According to r2SCAN meta-GGA, AgTiS2 (space group P63/mmc) has a wavelength at the reflectance minimum of 430 nm and a dip reflectivity R_dip of 21 %.